Computed values

Task: estimate the GGA-PBE result for TlIn₃S₅ [C2/m, #12].
Answer: cell volume V 907.6 Å³ and number of formula units Z 4

Q: What does HSE give for FeCo2PtB2 [Fmm2]?
A: The volume of the conventional unit cell (24 atoms) is 241.9 Å³.

Task: estimate the GGA-PBEsol result for Cd₂SeTe [P3m1, #156].
Answer: cell volume 124.7 Å³ and number of formula units Z 1

Q: What does r2SCAN+rVV10 give for C₂₆H₃₂N₂ [P1̄, #2]?
A: The unit cell volume (60 atoms) is 490.2 Å³.

Task: estimate the r²SCAN result for CaH₂S₂ [P3̄m1, #164].
Answer: unit cell volume 98.30 Å³, number of atoms in the cell 5 and volume per atom 19.66 Å³

Task: estimate the B3LYP result for PdTe2 [P-3m1].
Answer: unit cell volume 83.79 Å³ and number of atoms in the cell 3

Q: What does GAM give for Cd₂HgZnSe₄ [P4̄m2, #115]?
A: The unit cell volume is 240.5 Å³ and the number of formula units Z is 1.

Task: estimate the vdW-DF result for LuHI₂ [P6₃/mmc, #194].
Answer: unit cell volume (8 atoms) 223.9 Å³

Q: What does r²SCAN give for Na₂AuBi [Cmcm, #63]?
A: The cell volume V is 424.3 Å³ and the number of formula units Z is 4.

Task: estimate the GGA-PBEsol result for ScPd [Cmmm] (remark: doubtful: it relaxed to a cell whose proportions differ from the given one's by over 8%).
Answer: unit cell volume 69.81 Å³ and number of formula units Z 2

Q: What does GGA-PBEsol give for Cu₂HgSnS₂Se₂ [P1, #1]?
A: The conventional cell volume is 360.4 Å³ and the number of atoms in the cell is 16.

Q: What does r²SCAN give for PdS₂ [Pnnm, #58]?
A: The volume of the conventional unit cell is 106.6 Å³ and the number of formula units Z is 2.